Simulation summary

crystal, symmetry, theory, remark, result
Rh6WMoTi8, "I4/mmm, tetragonal", PET-MAD-S 1.6 (machine-learned potential), -, bulk modulus B0 163 GPa
Pd2CaAs2, "I4/mmm, tetragonal", r²SCAN, -, plasma energy ħω_p along a 4.4 eV; Drude plasma energy ħω_p in the c direction 5.9 eV
Ta2O9Te2, "P21/c, monoclinic", G₀W₀@r2SCAN, -, theoretical G0W0 direct quasiparticle gap 5.21 eV
bct In(001) on hexagonal CrSi2(10-10), -, r2SCAN+rVV10, -, shortest interatomic distance across the interface 2.69 Å
orthorhombic P(010)/orthorhombic Bi2TeO5(100) heterointerface, -, r2SCAN+rVV10 with HSE06 band edges, -, ΔEv (P relative to Bi2TeO5) 1.41 eV; ΔEc (P relative to Bi2TeO5) -1.28 eV
Ca2GaGeP, P21/m, r2SCAN + SOC, "The undoped crystal's own electrons and holes change the coefficient by 10 μV/K or more up to 10¹⁹ per cm³ at 300 K, up to 10¹⁹ at 600 K and up to 10²⁰ at 900 K, and the second set's often at heavier doping and lower temperature too. Those values hang on the gap, and on giving electrons and holes the same relaxation time. r2SCAN usually makes a gap too narrow. HSE06 gives these bands a gap of 0.34 eV", Seebeck coefficient at zero doping and 300 K with 1/τ(E) ∝ DOS(E) 181 μV/K; Seebeck coefficient at zero doping and 600 K with 1/τ(E) ∝ DOS(E) 126 μV/K; Seebeck coefficient at zero doping and 900 K with 1/τ(E) ∝ DOS(E) 101 μV/K
FeLa2MgSe6, "R-3, rhombohedral", PBEsol, -, formation energy -1.21 eV/atom
Ba2CuMgSb2F14, P-1, r²SCAN, -, net spin moment 0.05 μB per atom